Computed values

## Ca3Cu4Al2 in C2/m, no. 12
r²SCAN results
unscreened plasma energy of free electrons: 4.21 eV
least unscreened plasma energy over polarisations: 2.58 eV
lowest plasmon: 3.33 eV
width of clear window above plasmon: 0.00 eV
plasmonic quality −ε1/ε2 at 633 nm: 0.74
sunlight absorbed by an opaque piece: 31 %

## Y2ScGe2 in P4/mbm, no. 127
r²SCAN results
unscreened plasma energy of free electrons: 2.53 eV
least unscreened plasma energy over polarisations: 1.74 eV
lowest plasmon: 15.17 eV
sunlight absorbed by an opaque piece: 53 %
daylight through a 10 nm film: 28 %
width of hyperbolic range: 0.00 eV

## CoNiPd2As2 in Ibam
r²SCAN results
unscreened plasma energy of free electrons: 3.78 eV
least unscreened plasma energy over polarisations: 2.40 eV
lowest plasmon: 17.35 eV
sunlight absorbed by an opaque piece: 46 %
daylight through a 10 nm film: 29 %
width of hyperbolic range: 0.00 eV

## RhBi2 in P-1
r2SCAN+rVV10 results
unscreened plasma energy of free electrons: 2.04 eV
least unscreened plasma energy over polarisations: 1.58 eV
lowest plasmon: 16.38 eV
sunlight absorbed by an opaque piece: 45 %
daylight through a 10 nm film: 22 %
width of hyperbolic range: 0.00 eV

## Y6Ag5Zn in Cmmm, no. 65
r²SCAN results
unscreened plasma energy of free electrons: 3.93 eV
least unscreened plasma energy over polarisations: 3.86 eV
lowest plasmon: 11.57 eV
plasmonic quality −ε1/ε2 at 633 nm: 0.40
sunlight absorbed by an opaque piece: 40 %
daylight through a 10 nm film: 48 %

## AgAu2GeTe4 in I-42m, no. 121
r2SCAN+rVV10 results
unscreened plasma energy of free electrons: 3.05 eV
least unscreened plasma energy over polarisations: 2.94 eV
lowest plasmon: 12.64 eV
sunlight absorbed by an opaque piece: 64 %
daylight through a 10 nm film: 54 %
width of hyperbolic range: 0.00 eV

## D03 Fe3Ga in Fm-3m
r²SCAN results
unscreened plasma energy of free electrons: 6.48 eV
lowest plasmon: 16.26 eV
plasmonic quality −ε1/ε2 at 633 nm: 0.16
sunlight absorbed by an opaque piece: 38 %
daylight through a 10 nm film: 26 %
mean interband ε2 from 800 to 2500 nm: 15

## La3Pt2 in R-3m
r2SCAN+rVV10 results
unscreened plasma energy of free electrons: 3.32 eV
least unscreened plasma energy over polarisations: 2.84 eV
lowest plasmon: 2.95 eV
width of clear window above plasmon: 0.00 eV
plasmonic quality −ε1/ε2 at 633 nm: 0.66
sunlight absorbed by an opaque piece: 40 %

## BaAu6Sn4 in P-6, no. 174
r²SCAN results
unscreened plasma energy of free electrons: 3.71 eV
least unscreened plasma energy over polarisations: 3.00 eV
lowest plasmon: 11.17 eV
plasmonic quality −ε1/ε2 at 633 nm: 0.65
sunlight absorbed by an opaque piece: 30 %
daylight through a 10 nm film: 25 %

## Ni3Ir in Pmm2, no. 25
r²SCAN results
unscreened plasma energy of free electrons: 5.37 eV
least unscreened plasma energy over polarisations: 4.57 eV
lowest plasmon: 22.53 eV
plasmonic quality −ε1/ε2 at 633 nm: 0.47
sunlight absorbed by an opaque piece: 28 %
daylight through a 10 nm film: 14 %

## LaRhPO in P4/nmm
r²SCAN results
unscreened plasma energy of free electrons: 3.41 eV
least unscreened plasma energy over polarisations: 0.26 eV
lowest plasmon: 14.52 eV
sunlight absorbed by an opaque piece: 62 %
daylight through a 10 nm film: 41 %
width of hyperbolic range: 0.47 eV

## Ti2Co2Zn in P4/mbm, no. 127
r²SCAN results
unscreened plasma energy of free electrons: 2.88 eV
least unscreened plasma energy over polarisations: 2.83 eV
lowest plasmon: 14.86 eV
sunlight absorbed by an opaque piece: 42 %
daylight through a 10 nm film: 18 %
width of hyperbolic range: 0.00 eV

## CoPtTe4 in C2/m, no. 12
r2SCAN+rVV10 results
unscreened plasma energy of free electrons: 4.03 eV
least unscreened plasma energy over polarisations: 3.13 eV
lowest plasmon: 18.98 eV
sunlight absorbed by an opaque piece: 43 %
daylight through a 10 nm film: 20 %
width of hyperbolic range: 0.00 eV

## ScZrCo2 in Fm-3m, no. 225
r²SCAN results
unscreened plasma energy of free electrons: 4.59 eV
lowest plasmon: 14.31 eV
sunlight absorbed by an opaque piece: 50 %
daylight through a 10 nm film: 23 %
mean interband ε2 from 800 to 2500 nm: 11

## ZrNi2Si2 in P4/nmm, no. 129
r²SCAN results
unscreened plasma energy of free electrons: 4.08 eV
least unscreened plasma energy over polarisations: 3.13 eV
lowest plasmon: 19.23 eV
sunlight absorbed by an opaque piece: 47 %
daylight through a 10 nm film: 24 %
width of hyperbolic range: 0.00 eV

## YbBi2 in Cmcm
r2SCAN+rVV10 results
unscreened plasma energy of free electrons: 4.47 eV
least unscreened plasma energy over polarisations: 2.03 eV
lowest plasmon: 14.01 eV
plasmonic quality −ε1/ε2 at 633 nm: 0.40
sunlight absorbed by an opaque piece: 34 %
daylight through a 10 nm film: 27 %

## MgZr6In in P4/mmm, no. 123
r²SCAN results
unscreened plasma energy of free electrons: 2.93 eV
lowest plasmon: 15.78 eV
plasmonic quality −ε1/ε2 at 633 nm: 0.28
sunlight absorbed by an opaque piece: 38 %
daylight through a 10 nm film: 24 %
width of hyperbolic range: 0.00 eV

## WMo2Cr3 in Cmmm
r²SCAN results
unscreened plasma energy of free electrons: 6.15 eV
least unscreened plasma energy over polarisations: 5.93 eV
lowest plasmon: 11.37 eV
sunlight absorbed by an opaque piece: 37 %
daylight through a 10 nm film: 11 %
width of hyperbolic range: 0.00 eV

## Pd2HfSb in P4/mmm, no. 123
r²SCAN results
unscreened plasma energy of free electrons: 4.98 eV
least unscreened plasma energy over polarisations: 2.79 eV
lowest plasmon: 14.97 eV
sunlight absorbed by an opaque piece: 44 %
daylight through a 10 nm film: 21 %
width of hyperbolic range: 0.15 eV

## Lu3TlN in Pm-3m, no. 221
r²SCAN results
unscreened plasma energy of free electrons: 3.36 eV
lowest plasmon: 0.74 eV
interband onset: 0.97 eV
width of clear window above plasmon: 0.23 eV
sunlight absorbed by an opaque piece: 53 %
daylight through a 10 nm film: 22 %

## Y2Zn6In in P-3m1, no. 164
r²SCAN results
unscreened plasma energy of free electrons: 4.81 eV
least unscreened plasma energy over polarisations: 4.69 eV
lowest plasmon: 12.96 eV
plasmonic quality −ε1/ε2 at 633 nm: 0.39
sunlight absorbed by an opaque piece: 34 %
daylight through a 10 nm film: 26 %

## Ti5MoRh4 in P4/mmm, no. 123
r²SCAN results
unscreened plasma energy of free electrons: 4.13 eV
least unscreened plasma energy over polarisations: 2.21 eV
lowest plasmon: 11.08 eV
sunlight absorbed by an opaque piece: 41 %
daylight through a 10 nm film: 22 %
width of hyperbolic range: 0.00 eV

## BaAu2Si2 in Fddd, no. 70
r²SCAN results
unscreened plasma energy of free electrons: 3.18 eV
least unscreened plasma energy over polarisations: 2.65 eV
lowest plasmon: 12.08 eV
sunlight absorbed by an opaque piece: 48 %
daylight through a 10 nm film: 29 %
width of hyperbolic range: 0.00 eV

## CaLa2GaN in P4/mmm, no. 123
r2SCAN+rVV10 results
unscreened plasma energy of free electrons: 1.94 eV
least unscreened plasma energy over polarisations: 1.88 eV
lowest plasmon: 11.13 eV
sunlight absorbed by an opaque piece: 54 %
daylight through a 10 nm film: 29 %
width of hyperbolic range: 0.00 eV